Simulation summary

[a learned potential, harmonic, at constant volume, on a structure that the potential relaxed and DFT didn't] GaGeNa3O5 [Pna21]: lattice specific heat C_v at 298 K (harmonic phonons, ML potential) = 193 J/(mol K)
[a learned potential, harmonic, at constant volume, on a structure that the potential relaxed and DFT didn't] KMg2P3Zn2 [R-3m]: lattice specific heat C_v at 298 K (harmonic phonons, ML potential) = 182.4 J/(mol K)
[a learned potential, harmonic, at constant volume, on a structure that the potential relaxed and DFT didn't] In2KNaSe4 [I422], element: Na: lattice specific heat C_v at 298 K (harmonic phonons, ML potential) = 192.0 J/(mol K)
[a learned potential, harmonic, at constant volume, on a structure that the potential relaxed and DFT didn't] CsMgScTe3 [Cmcm], element: Cs: lattice specific heat C_v at 298 K (harmonic phonons, ML potential) = 143.4 J/(mol K)
[a learned potential, harmonic, at constant volume, on a structure that the potential relaxed and DFT didn't] BiIrWO6 [Pna21]: lattice specific heat C_v at 298 K (harmonic phonons, ML potential) = 170.1 J/(mol K)
[a learned potential, harmonic, at constant volume, on a structure that the potential relaxed and DFT didn't] NiAs-type BaO [P63/mmc]: lattice specific heat C_v at 298 K (harmonic phonons, ML potential) = 46.0 J/(mol K); vs measured: BaO (Fm-3m): heat capacity 47.3 J/(mol K) (298.15 K)
[a learned potential, harmonic, at constant volume, on a structure that the potential relaxed and DFT didn't] TiAl3-type Pd3Tl: lattice specific heat C_v at 298 K (harmonic phonons, ML potential) = 96.4 J/(mol K)
[a learned potential, harmonic, at constant volume, on a structure that the potential relaxed and DFT didn't] As6Ti5 [P-31m]: lattice specific heat C_v at 298 K (harmonic phonons, ML potential) = 253 J/(mol K)
[a learned potential, harmonic, at constant volume, on a structure that the potential relaxed and DFT didn't] BeCaLi2N2 [R-3m]: lattice specific heat C_v at 298 K (harmonic phonons, ML potential) = 106.8 J/(mol K)
[a learned potential, harmonic, at constant volume, on a structure that the potential relaxed and DFT didn't] Al3N5ZnZr [R3m]: lattice specific heat C_v at 298 K (harmonic phonons, ML potential) = 167 J/(mol K)
[a learned potential, harmonic, at constant volume, on a structure that the potential relaxed and DFT didn't] Ni2Pt3Y [Imma], element: Y: lattice specific heat C_v at 298 K (harmonic phonons, ML potential) = 142.2 J/(mol K)
[a learned potential, harmonic, at constant volume, on a structure that the potential relaxed and DFT didn't] La2Se4Sn [I212121]: lattice specific heat C_v at 298 K (harmonic phonons, ML potential) = 170.1 J/(mol K)